{"compound": "lanthanum lutetium zirconium oxide (LaLuZr2O7)", "space_group": "Imma", "method": "PBEsol", "volume of the unit cell (Z = 4) [Å³]": 587.1}
{"compound": "Mg-Fe-Pd compound MgFePd", "space_group": "Imma", "method": "PET-OMat-S (machine-learned potential)", "volume of the unit cell (Z = 4) [Å³]": 191.0}
{"compound": "LaGeAl3", "space_group": "I4mm", "method": "r2SCAN+SOC", "conventional cell volume [Å³]": 207.1, "number of formula units Z": 2}
{"compound": "Hf2SnSiO8", "space_group": "Pmmm", "method": "r²SCAN", "conventional cell volume (12 atoms) [Å³]": 135.2, "volume per atom [Å³]": 11.27}
{"compound": "zinc tungsten oxide (ZnWO3)", "space_group": "Fddd", "method": "r2SCAN+U", "volume of the conventional unit cell [Å³]": 948.0, "number of formula units Z": 16, "volume per atom [Å³]": 11.85}
{"compound": "cesium beryllium arsenide (CsBeAs)", "space_group": "P4/nmm", "method": "r²SCAN", "volume of the conventional unit cell (Z = 2) [Å³]": 156.1}
{"compound": "Au2Cu", "space_group": "P4/nmm", "method": "PET-MAD-S 1.6 (machine-learned potential)", "unit cell volume [Å³]": 94.07, "number of atoms in the cell": 6}
{"compound": "arsenic", "space_group": "Pm-3m", "method": "rev-vdW-DF2", "cell volume [Å³]": 20.21, "number of atoms in the cell": 1}